Computed values

* Al2 Ca2 Se5 (space group P-3m1, #164): vdW-DF3-opt1 lowest zone-center optical phonon frequency (negative if imaginary) 36.85 cm^-1
* Br1 Cl2 H1 Rb4 (space group P2/m, #10), -1% uniaxial strain along [100]: PET-OMAD-S (machine-learned potential) lowest zone-center optical phonon frequency (negative if imaginary) 36.31 cm^-1
* Mg2 S1 Te1 (space group P3m1, #156): r²SCAN lowest zone-center optical phonon frequency (negative if imaginary) 32.42 cm^-1
* Au4 Co1 Ga1 (space group Cmmm, #65): MACE-MPA-0 (machine-learned potential) lowest zone-center optical phonon frequency (negative if imaginary) 52.02 cm^-1
* Au1 Ni2 Pt1 Si2 (space group P3m1, #156): PET-OMat-S (machine-learned potential) lowest zone-center optical phonon frequency (negative if imaginary) 75.45 cm^-1
* Au1 C1 N1 O1 (space group P2$_1$/m, #11): r2SCAN+D3(BJ) lowest zone-center optical phonon frequency (negative if imaginary) 56.36 cm^-1
* Ga2 Ir2 La1 (space group I4/mmm, #139): MACE-MPA-0 (machine-learned potential) lowest zone-center optical phonon frequency (negative if imaginary) 67.92 cm^-1
* VPbO2 (space group R-3m): MACE-MPA-0 (machine-learned potential) lowest zone-center optical phonon frequency (negative if imaginary) -29.89 cm^-1
* Hf1 N2 Zr1 (space group P6$_3$/mmc, #194): GGA-PBEsol lowest zone-center optical phonon frequency (negative if imaginary) 82.69 cm^-1, basal-plane ρ$_e$-ph at 300 K 35.78 μΩ·cm, phonon resistivity ρ$_{ph}$ parallel to c at T = 300 K 13.71 μΩ·cm, electron-phonon coupling constant λ 0.124, mean free path of electrons at 300 K 22.97 nm
* C3 Cd2 N6 Zn1 (space group C2/m, #12), -1% biaxial strain in the (010) plane: r2SCAN+D3(BJ)-ATM lowest zone-center optical phonon frequency (negative if imaginary) 85.47 cm^-1, average electronic part of the relative permittivity 4.282, mean long-wavelength refractive index 2.069
* Hf1 Nb1 Sn1 (space group I4/mmm, #139): GGA-PBEsol lowest zone-center optical phonon frequency (negative if imaginary) 67.30 cm^-1
* CsZnInF6 (space group P312): r²SCAN lowest zone-center optical phonon frequency (negative if imaginary) 56.84 cm^-1, average electronic part of the relative permittivity 2.029, mean long-wavelength refractive index 1.424, extraordinary minus ordinary refractive index -0.031
* Rh5 W3 (space group Amm2, #38), at 3 GPa: PET-OMat-S (machine-learned potential) lowest zone-center optical phonon frequency (negative if imaginary) 97.16 cm^-1
* Ba1 F1 Li1 Se1 (space group P4/nmm, #129): WC lowest zone-center optical phonon frequency (negative if imaginary) 80.36 cm^-1
* Au1 Pt5 (space group P4/mmm, #123): HSE lowest zone-center optical phonon frequency (negative if imaginary) 52.49 cm^-1
* Cu2 Ti3 (space group I4/mmm, #139), at 8 GPa: EAM (force field) lowest zone-center optical phonon frequency (negative if imaginary) 155.8 cm^-1